Calculated properties

CoCsS$_2$ in R3m, rhombohedral
functional: r²SCAN
unit cell volume (hexagonal axes, Z = 3): 249.5 Å³

As$_2$Be$_3$Po$_2$Si in P$\bar{4}$m2, tetragonal
functional: r2SCAN+rVV10
conventional cell volume (Z = 1): 172.9 Å³
volume per atom: 21.61 Å³

Be$_2$Ir$_3$Ni$_2$Pt$_2$ in I4/mmm, tetragonal
functional: GGA-PBE
unit cell volume: 223.7 Å³
number of formula units Z: 2
volume per atom: 12.43 Å³

Mg$_6$ScZn$_6$ in Immm, orthorhombic
functional: r²SCAN
unit cell volume: 462.8 Å³
number of formula units Z: 2
volume per atom: 17.80 Å³

Cs6Se2ICl in P-6m2
functional: GGA-PBE
conventional cell volume: 585.0 Å³
number of formula units Z: 1

Ir$_2$Mg$_3$RhSi$_3$ in P$\bar{6}$2m, hexagonal
functional: HSE
volume of the unit cell: 130.5 Å³
number of atoms in the cell: 9

F$_4$NpO$_2$U in Pmc2$_1$, orthorhombic
functional: r2SCAN+rVV10
cell volume: 192.0 Å³
number of formula units Z: 2

Ga$_6$InSb$_7$ in R3m, rhombohedral
functional: PET-OMAD-S (machine-learned potential)
unit cell volume (hexagonal axes): 1233 Å³
number of formula units Z: 3